{"compound": "GaB3N2P2", "system": "sheet", "method": "hybrid DFT (HSE06)", "a-axis lattice constant [Å]": 3.056, "b [Å]": 5.247, "average nearest-neighbour interatomic distance [Å]": 1.614, "separation of the outermost nuclei along the surface normal [Å]": 3.383, "minimum distance from N to its nearest neighbors [Å]": 1.376, "longest N bond length in the first coordination shell [Å]": 1.422}